Computed values

## In2PAs (P3m1)
GFN1-xTB (tight binding) results
remark: doubtful: it relaxed to a cell whose proportions differ from the given one's by over 8%
ΔE relative to the P-3m1 ordered structure (12% unlike pairs): 2.912 meV atom⁻¹